First-principles data

Compound; Space group; System; Method; Workfunction [eV]
Rh5 Sc1 Ti4; P4/mmm; (110) surface plane, 8.4 Å thick film; r2SCAN; 4.19
TiMnRhGe; F-43m; (110) surface, 12.6 Å film; PBEsol; 4.46